Formula & Theory & Remark & Result \\
\hline
Pmn21 AgCu2PS4(010) on I-42d CuGaS2(101), fit 2 & r2SCAN+rVV10 & - & work of separation 0.337 J/m²; shortest distance across 2.23 Å; interface dipole -0.464 eV \\
YSi2(11-20) [P6/mmm]/Ag3PS4(100) [Pmn21] interface & r2SCAN+rVV10 & this method failed a lab check: work of separation & work of separation 1.12 J/m² \\
P63/mmc InSe(0001) on R-3m Ba3Nb2O8(0001) & r2SCAN+rVV10 & - & work of separation 0.229 J/m²; shortest distance across 3.42 Å; interface dipole 0.450 eV \\
BeO(11-20) [P63mc]/SiC(110) [F-43m] interface & r2SCAN+rVV10 & - & work of separation 1.39 J/m²; shortest distance across 1.70 Å; interface dipole -1.41 eV \\
Ru(0001) on KCl(001) (rock salt structure) & r2SCAN+rVV10 & this method failed a lab check: a work of adhesion's change between two substrates & work of separation 0.470 J/m²; work of adhesion (at most twice the metal's surface energy) 0.467 J/m²; contact angle 149 degrees \\
P4/mbm Mo3B2(201) on F-43m CuI(110) & r2SCAN+rVV10 & this method failed a lab check: work of separation & work of separation 1.34 J/m² \\
P4/mmm CoPt(001) on Cmcm SnSe(010) & r2SCAN+rVV10 & this method failed a lab check: work of separation & work of separation 1.71 J/m² \\
R-3m Cs2O(0001) on Fm-3m SrF2(111) & r2SCAN+rVV10 & - & work of separation 0.250 J/m²; shortest distance across 3.55 Å; interface dipole 0.00385 eV \\